Simulation summary

CuMn(CO3)2 [#14] | r²SCAN+U | volume of the conventional unit cell 197.6 Å³ | number of formula units Z 2
MgCdSSe [#156] | PBEsol | volume of the conventional unit cell 101.4 Å³ | number of atoms in the cell 4